Calculated properties

According to DFT-r2SCAN, Ag6Mo10O33 (P-1) has a Pugh's ratio B/G of 3.67, a speed of longitudinal sound waves of 3.98 km/s, a transverse speed of sound of 1.78 km/s, a Debye-averaged speed of sound of 2.01 km/s, a Debye characteristic temperature of 252 K and a minimum lattice thermal conductivity of 0.75 W m-1 K-1. At the DFT-r2SCAN level, Sc3RuGa3Sn2 (P-62m) shows a magnitude of the Ru quadrupole coupling constant of 17.8 MHz, a highest-frequency Ru NQR line of 5.34 MHz, a Ga-site V_zz of -11.3 ×10²¹ V/m², an asymmetry parameter of the electric field gradient at Ga of 0.07, a magnitude of the Ga quadrupole coupling constant of 46.7 MHz and a highest-frequency Ga NQR line of 23.3 MHz.